First-principles data

At the r2SCAN meta-GGA level, Al2Sn(BO3)2F2 (space group I41/amd) shows a vibrational entropy S_vib at T = 50 K of 12 J/(mol K), a vibrational entropy S_vib at T = 100 K of 42 J/(mol K), a vibrational entropy S_vib at T = 200 K of 117 J/(mol K), a vibrational entropy S_vib at T = 298 K of 187 J/(mol K), a vibrational entropy S_vib at T = 600 K of 358 J/(mol K) and a vibrational entropy S_vib at T = 1000 K of 506 J/(mol K).
According to r2SCAN meta-GGA, MnPd5In4 (space group P4/mmm) has a hull distance of 18 meV/atom, a cohesive energy of 3.88 eV atom⁻¹, a density of states at the Fermi energy of 0.35 per eV per atom, a Sommerfeld parameter γ from the bare DOS at EF of 8.3 mJ/(mol K²) and a mass per unit volume of 10.25 g/cc.
At the r2SCAN meta-GGA level, Ni4Pt (space group Imma) shows a hull distance of 73 meV/atom, a cohesive energy of 4.86 eV atom⁻¹, a density of states at the Fermi energy of 1.13 per eV per atom, a Sommerfeld parameter γ from the bare DOS at EF of 13.25 mJ/(mol K²), a mass per unit volume of 12.23 g/cc and a SOC-corrected formation energy of 0.003 eV atom⁻¹.
At the r2SCAN meta-GGA level, Ba2SrY2Cu2PtO10 (space group C2/m) shows a vibrational entropy S_vib at T = 50 K of 34 J/(mol K), a vibrational entropy S_vib at T = 100 K of 119 J/(mol K), a vibrational entropy S_vib at T = 200 K of 290 J/(mol K), a vibrational entropy S_vib at T = 298 K of 425 J/(mol K), a vibrational entropy S_vib at T = 600 K of 707 J/(mol K) and a vibrational entropy S_vib at T = 1000 K of 929 J/(mol K).
At the r2SCAN meta-GGA level, ErAu (space group Cmcm) (remark: 4f levels left out) shows a hull distance of 0.0 meV/atom, a density of states at the Fermi energy of 0.65 per eV per atom, a Sommerfeld parameter γ from the bare DOS at EF of 3.08 mJ/(mol K²), a mass per unit volume of 13.25 g/cc and a SOC-corrected formation energy of -1.009 eV atom⁻¹.
At the PBEsol+DMFT level, TiNbCu4Al2 (space group P4/mmm) (1 + 1 superlattice) shows an electronic specific-heat coefficient γ of 16.808 mJ/(mol K²).
According to r²SCAN+rVV10, BiSn3Se6 (space group P21/m) has a hull distance of 69 meV/atom, a cohesive energy of 3.30 eV atom⁻¹, a density of states at the Fermi energy of 0.17 per eV per atom, a Sommerfeld parameter γ from the bare DOS at EF of 4.0 mJ/(mol K²), a mass per unit volume of 6.27 g/cc and a SOC-corrected formation energy of -0.362 eV atom⁻¹.
According to r2SCAN meta-GGA, Y2Ti4Co3N3 (space group C2/c) has a hull distance of 138 meV/atom, a cohesive energy of 5.67 eV atom⁻¹, a density of states at the Fermi energy of 0.65 per eV per atom, a Sommerfeld parameter γ from the bare DOS at EF of 18.4 mJ/(mol K²) and a mass per unit volume of 6.14 g/cc.